Computed values

We ran r2SCAN+rVV10 on titanium dioxide-II and found that its conventional cell volume (12 atoms) is 121.8 Å³.
When rhombohedral Ge₂SeTe (R-3m, no. 166) is calculated with SCAN, the conventional cell volume (hexagonal axes) is 289.3 Å³ and the number of formula units Z is 3.
We ran r2SCAN+rVV10 on triclinic C₁₁H₁₂N₄O₇S (P1, no. 1) and found that its conventional cell volume is 675.5 Å³ and its number of formula units Z is 2.
We ran rev-vdW-DF2 on trigonal Al₂In₄N₅P (P3m1, no. 156) and found that its conventional cell volume (12 atoms) is 183.5 Å³.
When orthorhombic AlCo₂ZrSc (Imm2, no. 44) is calculated with r2SCAN meta-GGA, the conventional cell volume is 159.6 Å³, the number of atoms in the cell is 10 and the volume per atom is 15.96 Å³.
When monoclinic BiAgO₂ (P2₁/m, no. 11) is calculated with r2SCAN meta-GGA, the conventional cell volume (8 atoms) is 143.2 Å³ and the volume per atom is 17.90 Å³.
When ZrIn2Ga (I4/mmm) is calculated with OFR2, the conventional cell volume (8 atoms) is 161.5 Å³.
We ran r2SCAN meta-GGA on hexagonal NbY₂B₆ (P6/mmm, no. 191) and found that its conventional cell volume (9 atoms) is 98.82 Å³ and its volume per atom is 10.98 Å³.